Calculated properties

Zn₃TeSe₂ (space group Cc, monoclinic) was studied in strained cells' levels (r²SCAN, without spin-orbit coupling), where its holes' deformation potential equals 2.0 eV.
Within strained cells' levels (r²SCAN, without spin-orbit coupling), NbP₂S₈ (space group P4̄n2, tetragonal) is found to have a holes' deformation potential of 0.5 eV.